First-principles data

Formula  Symmetry  Theory  Lowest q = 0 optical phonon frequency ν_opt (minus sign if imaginary) [cm⁻¹]  Average linear thermal expansion coefficient at room temperature [ppm/K]  α⊥c(300 K) [ppm/K]  Linear thermal expansion coefficient parallel to the c axis at room temperature [ppm/K]  Grüneisen constant γ at room temperature  Constant-pressure heat capacity at room temperature [J/(mol K)]
AlBAs2  R3m  PET-OMAD-S (machine-learned potential)  82.13  4.909  9.231  -3.736  0.660  82.28